Q: What does r²SCAN give for Al1 Ga1 In2 P4 (P3m1)?
A: The unit cell volume is 184.2 Å³, the number of formula units Z is 1 and the volume per atom is 23.02 Å³.

Q: What does GGA-PBE give for fcc Li?
A: The unit cell volume (4 atoms) is 80.52 Å³ and the volume per atom is 20.13 Å³.

Q: What does r2SCAN+rVV10 give for Br1 Ca1 I1 (Imma)?
A: The cell volume V (12 atoms) is 455.4 Å³ and the volume per atom is 37.95 Å³.

Q: What does B3LYP give for F1 Mg6 N1 Si2 (Fm3̄m)?
A: The volume of the unit cell (Z = 4) is 627.7 Å³ and the volume per atom is 15.69 Å³.

Task: estimate the r2SCAN+D3(BJ) result for C2H6Mg (P21/c).
Answer: conventional cell volume 149.0 Å³ and number of atoms in the cell 18

Task: estimate the r²SCAN result for Ag1 La6 Pd5 (Immm).
Answer: unit cell volume 602.4 Å³, number of formula units Z 2 and volume per atom 25.10 Å³

Q: What does GGA-PBEsol give for Mo7 Ti1 (P4/mmm)?
A: The unit cell volume is 122.2 Å³ and the number of atoms in the cell is 8.

Task: estimate the r²SCAN result for F1 Mo1 O4 Sm1 (P2₁/c).
Answer: volume of the conventional unit cell 412.4 Å³ and number of atoms in the cell 28